| Formula | Space group | System | Method | Linear absorption coefficient at a wavelength of 193 nm from HSE06 hybrid-functional bands [per μm] | Independent-particle optical dielectric constant from the HSE06 band structure | Abbe value based on the HSE06 electronic structure |
|---|---|---|---|---|---|---|
| CaLaFeO<sub>4</sub> | Cmc2<sub>1</sub> | wavelength: 193 | HSE06 with independent particles | 48.88 | 4.15 | 25.8 |